DFT results

With DFT (r2SCAN), we obtain for EuAs2O6 (P-31m, trigonal) a permittivity at 633 nm (ε1) of 2.6 and a permittivity at 633 nm (ε2) of 0.31.

With DFT (r2SCAN), we obtain for Mg$_6$AgIn$_2$ (No. 189) a permittivity at 633 nm (ε1) of -28 and a permittivity at 633 nm (ε2) of 24.

Calculations on TaCoZn$_2$ (No. 99) with DFT (r2SCAN) yield a permittivity at 633 nm (ε1) of 2.3 and a permittivity at 633 nm (ε2) of 22.

Calculations on PdAsSe (No. 198) with DFT (r2SCAN) yield a permittivity at 633 nm (ε1) of 2.4 and a permittivity at 633 nm (ε2) of 14.